Calculations on orthorhombic In2BrCl (space group Amm2) with HSE06 hybrid DFT yield an assured HSE06 hole DOS effective mass of 0.42 m_e.